First-principles data

Ca3LaCr2Ti2O12 in P1
functional: r2SCAN+U
volume: 11.2 Å³/atom

Ge2O8SiSn in Cmmm
functional: DFT (r2SCAN)
energy of formation: -2.07 eV/atom

C17H23Cl2N3O2Zn in P1
functional: r2SCAN+rVV10
elastic constant (C44): 5.4 GPa
elastic constant (C55): 8.5 GPa
elastic constant (C66): 7.6 GPa
elastic constant (C14): -0.2 GPa
elastic constant (C15): -3.6 GPa
elastic constant (C16): -3.0 GPa

NiTeO4 in Imma
functional: hybrid DFT (HSE06)
remark: not the ground state
theoretical widest gap near the Fermi level: 2.559 eV
theoretical gap between filled and empty levels: 2.559 eV
largest spin moment on one atom: 1.729 μB

O7Si2TcYb in C2
functional: hybrid DFT (HSE06)
theoretical least direct gap: 1.06 eV

Ba3La4O9 in R3, conduction-band electrons
functional: r2SCAN+SOC
Seebeck coefficient at 300 K (doping 1e+18 per cm³): -441 μV/K
Seebeck coefficient at 300 K (doping 1e+19 per cm³): -248 μV/K
Seebeck coefficient at 300 K (doping 1e+20 per cm³): -90 μV/K
Seebeck coefficient at 300 K (doping 1e+21 per cm³): -1 μV/K

CoO8S2Sr in R-3
functional: hybrid DFT (HSE06)
theoretical least direct gap: 5.05 eV

scandium iodide (ScI3) in R-3, 600 K
functional: r2SCAN+rVV10
cubic forces at classical thermal displacements percent of harmonic: 28
four phonon percent of heat carrying phonons scattering: 21
tunnelling percent of conductivity: 18

F6IrNi in P-31c
functional: r2SCAN+U
rms displacement at 298 K (Ni, c): 0.080 Å
rms displacement at 298 K (Ni, perpendicular to c): 0.084 Å
rms displacement at 298 K (Ir, c): 0.069 Å
rms displacement at 298 K (Ir, perpendicular to c): 0.074 Å
rms displacement at 298 K (F, c): 0.109 Å
rms displacement at 298 K (F, perpendicular to c): 0.103 Å

Be3S5SeZn3 in P3m1
functional: DFT-PBEsol
lowest optical phonon at the zone centre (negative if imaginary): 46.14 cm⁻¹
mean electronic relative permittivity: 5.908
long-wavelength refractive index (mean over directions): 2.431
birefringence (extraordinary less ordinary index): 0.037

Cl12RaSb2 in P1, 121Sb Mössbauer effect
functional: r2SCAN+rVV10
mean isomer shift against InSb: 4.55 mm/s

CaCu6O8 in Fm-3m, (331)-oriented surface
functional: DFT (r2SCAN)
surface energy: 0.79 J/m2

Al3Ir2NiScTi2 in Amm2
functional: DFT (r2SCAN)
reflectance (450 nm): 51 %
reflectance (550 nm): 53 %
reflectance (633 nm): 56 %
reflectance (650 nm): 57 %

Sc4N3 in R-3m, (10-11) surface, ending in Sc over N, Sc, Sc, N and N
functional: DFT (r2SCAN)
surface energy: 2.45 J/m2

vanadyl phosphate (VO(PO4)) in P4/n, O-site C, direct coordinates 0.25 0.25 0.75, Wyckoff symbol 2c
functional: r2SCAN+rVV10 with HSE06 band edges
unpaired electrons (charge +4): 0.00
unpaired electrons (charge +3): 1
unpaired electrons (charge -1): 1

Sr3Ag2Ge3 in Cmcm
functional: DFT (r2SCAN)
plasma frequency: 2.71 eV
rms Fermi velocity: 4.08 ×10⁵ m/s
resistivity times mean free path: 29.3 ×10⁻¹⁶ Ω m²
lowest plasma frequency: 1.57 eV
highest plasma frequency: 3.58 eV
resistivity times mean free path along best axis: 19.0 ×10⁻¹⁶ Ω m²

CdCl5Cs3 in I4/mcm, (100)-oriented surface, outermost layer Cs (out of CsCl2), subsurface 2 Cl (out of CsCl2) and CsCdCl, from the bulk band edges
functional: r2SCAN+rVV10
surface ionization energy: 4.59 eV

Ti6GeSi2 in P-62m
functional: DFT (r2SCAN)
bulk modulus: 145 GPa

Ga2La3Pt6 in Im-3m
functional: DFT (r2SCAN)
mean Bader charge (La): 1.43 e
mean Bader charge (Pt): -0.85 e
mean Bader charge (Ga): 0.42 e

Tl2AgBiCl6 in P21/c
functional: r2SCAN+rVV10
nearest neighbours (Ag–Cl): 2.69 Å
nearest neighbours (Bi–Cl): 2.71 Å
nearest neighbours (Tl–Cl): 3.18 Å

ZrFe2Ga in Fm-3m
functional: DFT-PBEsol
lowest optical phonon at the zone centre (negative if imaginary): 199.5 cm⁻¹

Br5Cs2Ni in I4mm, (100)-oriented surface, slab thickness = 7.5 Å
functional: PBEsol+SOC
largest spin moment on one atom: 0.643 μB
largest orbital moment on one atom, in size: 0.018 μB

B5CN4 in Imma
functional: a learned potential, on a structure that the potential relaxed and DFT didn't
volume by a learned potential, on a structure that it relaxed and DFT didn't: 9.12 Å³ per atom
formation energy by a learned potential, on a structure that it relaxed and DFT didn't: -0.944 eV per atom
energy above rivals by a learned potential, on a structure that it relaxed and DFT didn't: 139 meV per atom

Ba3Pd3Sn2 in Pnma
functional: DFT (r2SCAN)
mean Bader charge (Ba): 1.20 e
mean Bader charge (Pd): -1.05 e
mean Bader charge (Sn): -0.22 e